Computed values

r2SCAN gives Sc5Ir4In in P4/mmm a permittivity at 633 nm (ε1) of -5.3 and a permittivity at 633 nm (ε2) of 14. r2SCAN gives SrAgGa3 in Cmcm a permittivity at 633 nm (ε1) of -9.0 and a permittivity at 633 nm (ε2) of 17. r2SCAN predicts that La2Y2Rh3 in I213 has a permittivity at 633 nm (ε1) of 7.7 and a permittivity at 633 nm (ε2) of 22. r2SCAN gives Au4In3Si in Pmm2 a permittivity at 633 nm (ε1) of -27 and a permittivity at 633 nm (ε2) of 24. r2SCAN gives Sr2Ga2Al in C2/m a permittivity at 633 nm (ε1) of -1.8 and a permittivity at 633 nm (ε2) of 14. r2SCAN+rVV10 predicts that NiPtTe2 in R3m has a permittivity at 633 nm (ε1) of -11 and a permittivity at 633 nm (ε2) of 17. r2SCAN gives Ca2La2Ru in P4/mmm a permittivity at 633 nm (ε1) of -4.8 and a permittivity at 633 nm (ε2) of 15. r2SCAN predicts that Zr7Co2Pd2 in Imm2 has a permittivity at 633 nm (ε1) of -2.0 and a permittivity at 633 nm (ε2) of 22. r2SCAN+rVV10 predicts that CaAgSb2 in P4/nmm has a permittivity at 633 nm (ε1) of -7.3 and a permittivity at 633 nm (ε2) of 3.9. r2SCAN gives ScHf2Ir3 in P4/mmm a permittivity at 633 nm (ε1) of -0.59 and a permittivity at 633 nm (ε2) of 21. r2SCAN predicts that La2Pt3AlGe4 in P-4m2 has a permittivity at 633 nm (ε1) of 3.1 and a permittivity at 633 nm (ε2) of 15. r2SCAN predicts that RhAl6Si2 in P-62m has a permittivity at 633 nm (ε1) of 15 and a permittivity at 633 nm (ε2) of 45. r2SCAN gives BaNiIn2 in Cmcm a permittivity at 633 nm (ε1) of -1.2 and a permittivity at 633 nm (ε2) of 11. r2SCAN predicts that HfTiSn in P-62m has a permittivity at 633 nm (ε1) of -4.5 and a permittivity at 633 nm (ε2) of 15. r2SCAN predicts that Ba3Pd4As4 in C2/m has a permittivity at 633 nm (ε1) of 1.5 and a permittivity at 633 nm (ε2) of 7.6. r2SCAN predicts that Sr2Au3Sn6 in P-62m has a permittivity at 633 nm (ε1) of -5.4 and a permittivity at 633 nm (ε2) of 27. r2SCAN predicts that BaYPd8B2 in P6/mmm has a permittivity at 633 nm (ε1) of -1.4 and a permittivity at 633 nm (ε2) of 22. r2SCAN gives LaRuSi2 in P21/m a permittivity at 633 nm (ε1) of 6.5 and a permittivity at 633 nm (ε2) of 16. r2SCAN gives Mg2Zn2In in P4/mbm a permittivity at 633 nm (ε1) of -29 and a permittivity at 633 nm (ε2) of 17. r2SCAN predicts that LaRh3C in Pm-3m has a permittivity at 633 nm (ε1) of 12 and a permittivity at 633 nm (ε2) of 23. r2SCAN gives Ca3Cu4Si4 in Immm a permittivity at 633 nm (ε1) of -3.8 and a permittivity at 633 nm (ε2) of 9.1. r2SCAN+rVV10 gives Ba2Ag3AuSb4 in P-4m2 a permittivity at 633 nm (ε1) of 8.8 and a permittivity at 633 nm (ε2) of 10. r2SCAN gives Hf5Ga3S in P63/mcm a permittivity at 633 nm (ε1) of 3.4 and a permittivity at 633 nm (ε2) of 22. r2SCAN predicts that SrPt3Ge in Cmcm has a permittivity at 633 nm (ε1) of -1.4 and a permittivity at 633 nm (ε2) of 19. r2SCAN predicts that La2ScIr4As3 in P-4m2 has a permittivity at 633 nm (ε1) of 10 and a permittivity at 633 nm (ε2) of 16. r2SCAN gives In6Ga2Sn in C2/m a permittivity at 633 nm (ε1) of -43 and a permittivity at 633 nm (ε2) of 19. r2SCAN gives SrNi in Cmcm a permittivity at 633 nm (ε1) of 1.0 and a permittivity at 633 nm (ε2) of 15. r2SCAN+rVV10 gives Ba2AgSb3 in Fmmm a permittivity at 633 nm (ε1) of 6.4 and a permittivity at 633 nm (ε2) of 13. r2SCAN gives D019 Co3Pt in P63/mmc a permittivity at 633 nm (ε1) of -14 and a permittivity at 633 nm (ε2) of 41. r2SCAN predicts that Ta4BTe5 in C2/m has a permittivity at 633 nm (ε1) of 7.6 and a permittivity at 633 nm (ε2) of 13. r2SCAN predicts that BaAg2Zn in R-3m has a permittivity at 633 nm (ε1) of -11 and a permittivity at 633 nm (ε2) of 7.8. r2SCAN+rVV10 predicts that SrLaSeS in R3m has a permittivity at 633 nm (ε1) of 1.3 and a permittivity at 633 nm (ε2) of 2.8.